First-principles data

Task: estimate the r2SCAN+rVV10 shifted to the HSE06 gap result for MgSb2F8 (C2/m, No. 12).
Answer: direct absorption onset at α = 1 μm⁻¹ 5.34 eV, theoretical excess of the optical onset over the energy gap 0.01 eV, direct absorption onset at α = 10 μm⁻¹ 5.74 eV, direct-transition absorption coefficient α(589 nm) 0.00 per μm and ideal PCE at 0.5 μm absorber thickness (direct transitions only) 0.0 %